First-principles data

r²SCAN predicts that Mn$_{2}$VGe (#225) has a calculated density of 6.95 g/cm^3, an energy above the convex hull of competing phases of 1 meV/atom, a cohesion energy of 3.99 eV per atom and a DOS(E$_{F}$) of 0.24 per eV per atom.

r²SCAN gives CdHgS$_{2}$ (#115) (4 + 4 superlattice) a calculated density of 6.089 g/cm^3, a mean nearest-neighbor separation of 2.554 Å, a unit cell dimension a of 4.177 Å, a lattice parameter c of 23.58 Å, a mean bond length at the Cd site for 4-fold coordination of 2.546 Å and a mean bond length at the Hg site for 4-fold coordination of 2.566 Å.

r²SCAN+rVV10 predicts that Rb$_{2}$(O$_{2}$)Br$_{2}$ (#164) has a saturation magnetic polarisation J$_{s}$ of 0.12 T.

r²SCAN gives ScSbO$_{4}$ (#65) (at 600 K) a phonon frequency below which 50% of the heat is carried for a grain size of 100 nm of 141 cm⁻¹ and a phonon frequency below which 90% of the heat is carried for a grain size of 100 nm of 364 cm⁻¹.

r²SCAN predicts that LaMg3Co (P21/m) has a C$_{46}$ of 8.2 GPa.

r²SCAN+rVV10 predicts that CaB$_{2}$N$_{2}$H$_{10}$ (#5) has a theoretical nonpolar reference bandgap of 4.21 eV.

MACE-MPA-0 (machine-learned potential) gives Zr3Nb3Ir2 (R32) a lowest Γ-point phonon frequency excluding acoustic modes (imaginary reported as negative) of 55.94 cm⁻¹.

r²SCAN predicts that alpha-NdB$_{3}$O$_{6}$ (remark: without LO-TO splitting) has an ω$_{max}$(Γ) of 1440 cm⁻¹.

PBEsol predicts that LiIrBi$_{2}$O$_{6}$ (#146) (-3.6% biaxial strain in the (11-20) plane) has a mean density of states in a window of roughly ±0.2 eV centred on E$_{F}$ of 0.491 states/eV per atom, an energy difference ΔE with respect to the unstrained lattice of 12.42 meV/atom and a mean in-plane stress (negative in compression) of -4.613 GPa.

r²SCAN+U predicts that Li$_{6}$CoOF$_{6}$ (#12) has a ΔE$_{hull}$ of 29 meV/atom and a calculated density of 3.27 g/cm^3.

r²SCAN gives Hf$_{3}$S$_{4}$ (#65) a formation enthalpy of -1.64 eV per atom.

r²SCAN+U predicts that K$_{2}$PuI$_{4}$Br$_{2}$ (#12) has a magnitude of m$_{s}$(Pu) with SOC of 3.97 μB.

When FeS (P-62c) is measured, the band gap is 0.1 eV (p-type). HSE06 gives troilite (FeS) a theoretical direct band gap of 2.36 eV.

r²SCAN gives Re$_{4}$Os$_{5}$B (#10) a formation enthalpy of -0.13 eV per atom.

G0W0@r²SCAN gives CdZnInOF5 (Cmm2, No. 35) an onset of fast impact ionization (II) by conduction electrons in one-shot GW of 13.7 eV, a G0W0 onset energy for rapid impact ionization by hot holes of 12.0 eV, a G_0W_0 lifetime τ$_{e}$ at E − E$_{CBM}$ = 15 eV of 6.25 fs and a theoretical G0W0 band gap used for the impact ionization rates of 4.23 eV.

PET-OMat-S (machine-learned potential) gives Mg3CdHg2Se2Te4 (P1) a V/N of 33.0 Å^3/atom.